Formula	Space group	Theory	Remark	Result
Y$_2$Sc$_6$Sb$_3$As$_5$	Imm2, #44	DFT-r2SCAN	-	volume of the unit cell (32 atoms) 754.7 Å³
lanthanum oxysulfide	Pnnm, #58	MACE-MPA-0 (machine-learned potential)	doubtful	volume of the unit cell (Z = 2) 194.7 Å³
BAlAs2	Pmm2	PET-OMat-S+D3(BJ) (machine-learned potential)	-	volume of the unit cell 213.7 Å³; number of atoms in the cell 12
NbW2B6	R-3m	DFT-PBEsol	-	volume of the unit cell (hexagonal axes, 27 atoms) 238.7 Å³
Hf$_4$GaAlC$_2$	P-6m2, #187	DFT-PBEsol	-	volume of the unit cell 128.8 Å³; number of formula units Z 1
TiSn$_2$S$_6$	P-31m, #162	HSE06+D3	-	volume of the unit cell (Z = 1) 201.3 Å³
Y7SbP5	Cmcm	r2SCAN+rVV10	-	volume of the unit cell 1269 Å³; number of formula units Z 4
LaFeO3	Imma	DFT-PBEsol	doubtful	volume of the unit cell 223.9 Å³; number of atoms in the cell 20
ZrTiSe$_2$Te$_2$	P3m1, #156	optB88-vdW	-	volume of the unit cell 163.5 Å³; number of atoms in the cell 6
Cs$_2$TeCl$_4$Br$_2$	I4/mmm, #139	DFT-PBEsol	-	volume of the unit cell 595.1 Å³; number of formula units Z 2
Ca$_2$AlO$_4$	I4/mmm, #139	DFT-PBEsol	-	volume of the unit cell (14 atoms) 158.9 Å³
barium manganese arsenide	I4/mmm, #139	DFT-PBE	not the ground state	volume of the unit cell (Z = 2) 205.0 Å³
Ba3SrIr2O9	P-3m1	DFT-PBEsol	-	volume of the unit cell (Z = 1) 232.9 Å³
Ti$_2$Si	P-62m, #189	PET-OMat-S (machine-learned potential)	-	volume of the unit cell 142.3 Å³; number of formula units Z 3
Au$_3$Cr$_7$O$_{12}$	P-62m, #189	r2SCAN+U	-	volume of the unit cell (44 atoms) 492.8 Å³; volume per atom 11.20 Å³
Fe$_2$(S$_2$)(SO$_4$)$_2$·22H$_2$O	P-1, #2	HSE06+D3	-	volume of the unit cell (80 atoms) 749.6 Å³
LiTlCdO$_3$	P2$_1$/m, #11	DFT-r2SCAN	-	volume of the unit cell (12 atoms) 148.8 Å³
RbBrCl$_2$	P6$_3$/mmc, #194	PBEsol+D4	-	volume of the unit cell (8 atoms) 340.3 Å³; volume per atom 42.54 Å³
Zr$_2$SiGe	Pmn2$_1$, #31	DFT-PBEsol	-	volume of the unit cell 142.4 Å³; number of atoms in the cell 8
Ni4InSn2Sb	Pmm2	DFT-HSE06	-	volume of the unit cell 128.8 Å³; number of formula units Z 1
Sr4IrZn3	Pmm2	DFT-r2SCAN	-	volume of the unit cell (Z = 1) 236.2 Å³; volume per atom 29.53 Å³
KNa$_2$Cu$_2$AgP$_2$	C2/m, #12	r2SCANh	-	volume of the unit cell 331.4 Å³; number of atoms in the cell 16
Nb6Mg3Ag	Amm2	r2SCAN+SOC	-	volume of the unit cell 378.4 Å³; number of formula units Z 2; volume per atom 18.92 Å³
PdPt$_2$AgO$_6$	Cmmm, #65	MACE-MPA-0 (machine-learned potential)	-	volume of the unit cell 242.2 Å³; number of formula units Z 2; volume per atom 12.11 Å³